Compound; Symmetry; Method; Imaginary dielectric function ε_2 (interband only) at 0.5 eV; Imaginary dielectric function ε_2 (interband only) at 0.75 eV; Imaginary dielectric function ε_2 (interband only) at 1 eV; Imaginary dielectric function ε_2 (interband only) at 1.25 eV; Imaginary dielectric function ε_2 (interband only) at 1.5 eV; Imaginary dielectric function ε_2 (interband only) at 2 eV
Y4Mg3Co; P4/mmm; DFT (r2SCAN); 54; 39; 29; 21; 19; 13